First-principles data

[vdW-DF3-opt2] La2SbTe in Cmme, #67: volume = 33.9 Å³ per atom
[r²SCAN] Sr2Ir3Au in R-3m, #166: volume = 19.7 Å³ per atom